DFT results

compound & symmetry & theory & T$_{MF}$ (4f moments excluded) [K] & Curie–Weiss temperature excluding 4f moments [K] & magnon bandwidth W [meV] \\
\hline
SmFeB4 & Pbam & r²SCAN & 1090 & 1090 & 717 \\